Simulation summary

We ran r²SCAN+rVV10 on cubic Sb4Se8Si in F-43m and found that its volume is 28.8 Å³/atom. We ran r²SCAN+rVV10 on R-3m KLaS2(10-11) on Pnma Sr2Si(001) and found that its work of separation is 0.66 J/m², its shortest distance across is 2.86 Å and its interface dipole is -0.12 eV. We ran DFT (PBEsol) on InAl5As4P2 in P3m1 and found that its elastic Debye temperature is 371.8 K and its hole mass (harmonic mean over directions) is 0.305 m_e. When rhombohedral CoHf2Mn3 in R-3m is calculated with r2SCAN meta-GGA, the nearest neighbours (Mn–Co) is 2.50 Å and the nearest neighbours (Hf–Mn) is 2.92 Å.